According to r²SCAN, Pb3S2Se2Sn (Cm) has a mixing energy relative to Pb2SSe and Sn2SSe in the C2/m structure of 2.271 meV/atom.